Computed values

| crystal | symmetry | functional | conventional cell volume [Å³] | number of formula units Z | volume per atom [Å³] |
|---|---|---|---|---|---|
| Mo<sub>3</sub>RuPt<sub>2</sub>Si<sub>3</sub> | P3m1 | PET-OMat-S (machine-learned potential) | 151.9 | 1 | 16.87 |